Calculated properties

formula, symmetry, system, functional, result
C6H3F3, C2/c, -, r2SCAN+rVV10, electron effective mass 5.80 electron masses
Sr2YCu2CrO8, P4/mmm, -, r2SCAN+U, field gradient Vzz (Sr) -1.05 ×10²¹ V/m²; field gradient's asymmetry (Sr) 0.00; quadrupole coupling size (Sr) 7.78 MHz; highest NQR line (Sr) 1.30 MHz; field gradient Vzz (Y) -1.90 ×10²¹ V/m²; field gradient's asymmetry (Y) 0.00
In4Al3P7, "Imm2, No. 44", "bands: hse06, direction: fastest, kelvin: 300, field: 100, length: 50", ensemble Monte Carlo (on r2SCAN's valleys corrected by HSE06), electron mobility along the field by Monte Carlo 360 cm²/(V s)
Al4Zr2C5, "C2/m, No. 12", "Mo substituting for Zr, 1 out of 6", PET-OMat-S (machine-learned potential), substitution energy 2.36 eV